Computed values

InMoCa2N (space group P4/mmm) | DFT-LDA | density of states within about 0.2 eV of the Fermi energy 0.991 states/eV per atom | DOS spin polarization near E_F -16.99 % | largest atomic spin magnetic moment 0.340 Bohr magnetons
AlIr2Mo (space group P4/mmm), constrained to the MoNi2Al lattice | SCAN | density of states within about 0.2 eV of the Fermi energy 0.270 states/eV per atom | average Fermi velocity 7.475 10⁵ m/s
Ti2Si (space group P4/nmm) | r2SCAN meta-GGA | density of states within about 0.2 eV of the Fermi energy 0.873 states/eV per atom | polarization-averaged intraband plasma energy 3.693 eV | ab-plane unscreened plasma frequency 4.078 eV | free-carrier plasma energy in the c direction 2.765 eV | ρ_0λ averaged over transport directions 11.82 10⁻¹⁶ Ω m² | ρ_0λ within the basal plane 9.627 10⁻¹⁶ Ω m²
Sn2InCu (1 1 0) (space group P4/mmm), d_slab = 11.3 Å | r²SCAN+SOC | density of states within about 0.2 eV of the Fermi energy 0.444 states/eV per atom
Ba2Zn4AlGaPb2 (space group Amm2) | GGA-PBEsol (remark: doubtful) | density of states within about 0.2 eV of the Fermi energy 0.376 states/eV per atom
Co2Ag2In3Sb3 (space group P3m1), -3.6% [1-100] uniaxial strain, lateral dimensions fixed | HSE06 hybrid DFT | density of states within about 0.2 eV of the Fermi energy 0.357 states/eV per atom | strain energy per atom 9.566 meV atom⁻¹ | σ (uniaxial, tension positive) -4.299 GPa
Rh3Ti2Y (space group P4/mmm), constrained to the YHf2Rh3 lattice | GGA-PBEsol (remark: doubtful) | density of states within about 0.2 eV of the Fermi energy 0.869 states/eV per atom
MoWTaN3 (space group R3) | HISS+SOC | density of states within about 0.2 eV of the Fermi energy 0.382 states/eV per atom